When a random mixed crystal of PtSeS (space group P-3m1) is calculated with r2SCAN+rVV10, the mean nearest-neighbor Pt–Se bond distance is 2.50 angstrom and the mean nearest-neighbor Pt–S bond distance is 2.40 angstrom.

When a random mixed crystal of (YxIn1−x)2O3 (x = 0.25) (space group Ia-3) is calculated with DFT-r2SCAN, the mean nearest-neighbor Y–O bond distance is 2.26 angstrom and the mean nearest-neighbor In–O bond distance is 2.20 angstrom.

When a random mixed crystal of V3Si0.25Ir0.75 (space group Pm-3n) is calculated with DFT-r2SCAN, the mean nearest-neighbor V–Si bond distance is 2.63 angstrom and the mean nearest-neighbor V–Ir bond distance is 2.65 angstrom.

When a random alloy of Ta0.75Zr2.25AlC2 (space group P63/mmc) is calculated with DFT-r2SCAN, the mean nearest-neighbor Ta–C bond distance is 2.23 angstrom and the mean nearest-neighbor Zr–C bond distance is 2.31 angstrom.

When a random mixed crystal of NiWxMo1−xO4 (x = 0.375) (space group P2/c) is calculated with r2SCAN+U, the mean nearest-neighbor W–O bond distance is 1.94 angstrom and the mean nearest-neighbor Mo–O bond distance is 1.94 angstrom.

When a random mixed crystal of (TixV1−x)2GaC (x = 0.75) (space group P63/mmc) is calculated with DFT-r2SCAN, the mean nearest-neighbor Ti–C bond distance is 2.10 angstrom and the mean nearest-neighbor V–C bond distance is 2.03 angstrom.

When a random mixed crystal of Nb5Se2Sb2 (space group I4/m) is calculated with DFT-r2SCAN, the mean nearest-neighbor Nb–Se bond distance is 2.71 angstrom and the mean nearest-neighbor Nb–Sb bond distance is 2.84 angstrom.

We ran DFT-r2SCAN on a random mixed crystal of CoxFe1−xB (x = 0.75) (space group Pnma) and found that its mean nearest-neighbor Co–B bond distance is 2.11 angstrom and its mean nearest-neighbor Fe–B bond distance is 2.13 angstrom.

When a random mixed crystal of InxAl1−xN (x = 0.883) (space group P63mc) is calculated with DFT-r2SCAN, the mean nearest-neighbor In–N bond distance is 2.16 angstrom and the mean nearest-neighbor Al–N bond distance is 1.93 angstrom.

When a random mixed crystal of CaCoxMg1−xSi2O6 (x = 0.5) (space group C2/c) is calculated with r2SCAN+U, the mean nearest-neighbor Co–O bond distance is 2.10 angstrom and the mean nearest-neighbor Mg–O bond distance is 2.08 angstrom.

When a random mixed crystal of MgxZn1−xV2O6 (x = 0.143) (space group C2/m) is calculated with DFT-r2SCAN, the mean nearest-neighbor Mg–O bond distance is 2.12 angstrom and the mean nearest-neighbor Zn–O bond distance is 2.13 angstrom.

We ran r2SCAN+rVV10 on a random mixed crystal of GexPb1−xTe (x = 0.629) (space group R3m) and found that its mean nearest-neighbor Ge–Te bond distance is 3.09 angstrom and its mean nearest-neighbor Pb–Te bond distance is 3.22 angstrom.

When a random alloy of CuAl0.633Sc0.367O2 (space group R-3m) is calculated with DFT-r2SCAN, the mean nearest-neighbor Al–O bond distance is 1.93 angstrom and the mean nearest-neighbor Sc–O bond distance is 2.09 angstrom.

We ran DFT-r2SCAN on a random mixed crystal of CaxMg1−xO (x = 0.108) (space group Fm-3m) and found that its mean nearest-neighbor Ca–O bond distance is 2.25 angstrom and its mean nearest-neighbor Mg–O bond distance is 2.13 angstrom.

We ran DFT-r2SCAN on a random mixed crystal of (NbxSb1−x)2O5 (x = 0.25) (space group C2/c) and found that its mean nearest-neighbor Nb–O bond distance is 2.01 angstrom and its mean nearest-neighbor Sb–O bond distance is 2.00 angstrom.

We ran DFT-r2SCAN on a random mixed crystal of ScxY1−xN (x = 0.754) (space group Fm-3m) and found that its mean nearest-neighbor Sc–N bond distance is 2.29 angstrom and its mean nearest-neighbor Y–N bond distance is 2.36 angstrom.

We ran DFT-r2SCAN on a random alloy of YNiSb0.743Bi0.257 (space group F-43m) and found that its mean nearest-neighbor Ni–Sb bond distance is 2.74 angstrom and its mean nearest-neighbor Ni–Bi bond distance is 2.80 angstrom.

When a random mixed crystal of Ca(LuxAl1−x)2O4 (x = 0.25) (space group Pnma) is calculated with DFT-r2SCAN, the mean nearest-neighbor Lu–O bond distance is 2.18 angstrom and the mean nearest-neighbor Al–O bond distance is 1.96 angstrom.

We ran DFT-r2SCAN on a random mixed crystal of Si1−xGex (x = 0.627) (space group Fd-3m) and found that its average first-neighbour Si–Si interatomic distance is 2.37 angstrom, its mean nearest-neighbor Si–Ge bond distance is 2.41 angstrom and its average first-neighbour Ge–Ge interatomic distance is 2.45 angstrom.

When a random mixed crystal of ZnTixGe1−xO3 (x = 0.5) (space group R-3) is calculated with DFT-r2SCAN, the mean nearest-neighbor Ti–O bond distance is 1.97 angstrom and the mean nearest-neighbor Ge–O bond distance is 1.91 angstrom.

When a random alloy of MgSi0.125Ge0.875P2 (space group I-42d) is calculated with DFT-r2SCAN, the mean nearest-neighbor Si–P bond distance is 2.26 angstrom and the mean nearest-neighbor Ge–P bond distance is 2.33 angstrom.